First-principles data

LaCu2Ag3 in P6/mmm by SevenNet-l3i5 (machine-learned potential) => bulk modulus 81 GPa
Nd1 O6 Sr2 Ta1 in #14, interstitial hydrogen (H$_{\mathrm{i}}$), at the defect's most favorable μ limit by r2SCAN with HSE06 band edges => formation energy with Fermi level in mid gap 0.68 eV
H6 Mn1 O6 Sr2 in #14 by r2SCAN+U => shear modulus 28.5 GPa, Young's modulus 72.8 GPa, Poisson ratio 0.28, density 3.72 g/cm³, hydrostatic bulk modulus 53.9 GPa, universal anisotropy index 0.27
Ca1 Hf1 Ir2 Nb1 in #119 by DFT (r2SCAN) => field gradient Vzz (Ca) 1.70 ×10²¹ V/m², field gradient's asymmetry (Ca) 0.00, quadrupole coupling size (Ca) 1.67 MHz, highest NQR line (Ca) 0.359 MHz, field gradient's asymmetry (Hf) 0.00
Ba2 Fe2 Li1 N3 in #15 by DFT (r2SCAN) => magnetic moment 0.00 μB/atom
Ba1 Cu2 La1 Sb2 in #164 by r2SCAN+rVV10 => absorption of a small sphere in water (400 to 700 nm) 15 μm²/μm³, absorption of a small sphere in water (700 to 1350 nm) 1.8 μm²/μm³
Ca1 Mg3 Sn2 in #12 by DFT (r2SCAN) => resistivity times mean free path along worst axis 52.0 ×10⁻¹⁶ Ω m²
Al8 Cu4 Si1 Y1 in #139 by DFT (r2SCAN) => reflectance (450 nm) 57 %, reflectance (550 nm) 48 %, reflectance (633 nm) 47 %, reflectance (650 nm) 47 %
Ca1 N8 Na3 Ta4 in #166 by DFT-PBEsol => formation energy -1.13 eV/atom
Cs1 S2 Tb1 in #166, holes by hybrid DFT (HSE06) => Seebeck coefficient at 900 K (doping 1e+18 per cm³) 753 μV/K, Seebeck coefficient at 900 K (doping 1e+19 per cm³) 555 μV/K, Seebeck coefficient at 900 K (doping 1e+20 per cm³) 360 μV/K, Seebeck coefficient at 900 K (doping 1e+21 per cm³) 186 μV/K
B2 Ba1 H14 N2 in #30 by r2SCAN+rVV10 => energy above hull 2 meV/atom, cohesive energy 3.44 eV/atom, density 1.84 g/cm³
FeB-type manganese monoboride in #62, 300 K by DFT (r2SCAN) => frequency below which heat is carried (50%) 157 cm-1, frequency below which heat is carried (90%) 236 cm-1
HfTiO$_{4}$ (hafnium titanate) in #18, holes by HSE06 + SOC => Seebeck coefficient at 600 K (doping 1e+18 per cm³) 798 μV/K, Seebeck coefficient at 600 K (doping 1e+19 per cm³) 600 μV/K, Seebeck coefficient at 600 K (doping 1e+20 per cm³) 403 μV/K, Seebeck coefficient at 600 K (doping 1e+21 per cm³) 220 μV/K
Mn1 Si4 V1 in #12 by DFT (r2SCAN) => field gradient Vzz (V) -4.56 ×10²¹ V/m², field gradient's asymmetry (V) 0.30, quadrupole coupling size (V) 5.73 MHz, highest NQR line (V) 1.22 MHz, field gradient Vzz (Mn) -1.62 ×10²¹ V/m², field gradient's asymmetry (Mn) 0.67
B5 Na3 O10 Zn1 in #14 by DFT (r2SCAN) => mean Bader charge (Na) 0.90 e, mean Bader charge (Zn) 1.36 e, mean Bader charge (B) 2.42 e, mean Bader charge (O) -1.61 e
Er2Au in Pnma, (210) surface by DFT (r2SCAN) => surface energy 1.23 J/m2
Br8 Mg3 Sr1 in #166 by hybrid DFT (HSE06) => calculated band gap 5.12 eV
Ir (111) in contact with Ti-terminated PbTiO$_{3}$ (100) (tetragonal perovskite type) by r2SCAN+rVV10 => spacing 2.10 Å
Br3 Cl1 Tc1 in #9 by r2SCAN+rVV10 => electron effective mass 9.10 m_e
Fe3 Ge2 in #166, (01$\bar{1}$2) surface plane, Fe termination above Ge by DFT (r2SCAN) => outer atoms move out from slab middle (Fe) -0.03 Å
Cu (001) in contact with Mo-terminated Mo$_{3}$Si (001) (A15 type) by r2SCAN+rVV10 => work of separation 3.99 J/m², work of adhesion (at most twice the metal's surface energy) 3.99 J/m², contact angle 13 degrees, spacing 1.18 Å
Bi1 C1 La1 Ni2 in #63 by vdW-DF2 => calculated band gap 0.00 eV
Mg6SiO8 in Fm-3m by DFT (r2SCAN) => electrons per atom (filled shells, Si 3p) 0.8, band centre from the valence band top (filled shells, Si 3p) -3.98 eV, electrons per atom (filled shells, O 2p) 5.4, band centre from the valence band top (filled shells, O 2p) -1.91 eV
SbB3O6 in C2 by DFT (r2SCAN) => nearest neighbours (B–O) 1.34 Å, nearest neighbours (Sb–O) 1.97 Å
ZrPtAl in P-62c by DFT (r2SCAN) => states at the Fermi level per eV per atom of its element (Zr 4d) 1.01, states at the Fermi level per eV per atom of its element (Pt 5d) 0.25, states at the Fermi level per eV per atom of its element (Al 3p) 0.41
AgCuAl2S4 in I-42m, at 15 GPa by DFT (r2SCAN) => volume 17.2 Å³/atom
Ag1 Ga1 Mn2 Se4 in #121 by DFT (r2SCAN) (remark: not the ground state) => lowest optical phonon at the zone centre (negative if imaginary) 40.22 cm⁻¹
In6 Zn7 in #166 by DFT (r2SCAN) => states at the Fermi level 0.32 per eV per atom
NaMoF6 in Fm-3m by DFT-PBEsol => magnetic moment 0.12 μB/atom
Er7 Fe1 I12 in #148 by DFT (r2SCAN) (remark: 4f levels left out) => calculated band gap 0.29 eV
Mg5 Ni3 O8 in #166, magnetic configuration: parallel by DFT-PBEsol => largest spin moment on one atom 1.529 μB
Bi1 O3 Y3 in #12, yttrium self-interstitial (Y$_{\mathrm{i}}$), at the defect's most favorable μ limit by r2SCAN with HSE06 band edges => formation energy with Fermi level at valence band top (charge -3) 5.74 eV